First-principles data

CaLaPt<sub>8</sub>Ga<sub>2</sub> in P6/mmm, No. 191
functional: DFT-r2SCAN
atomic volume: 18.2 Å³ per atom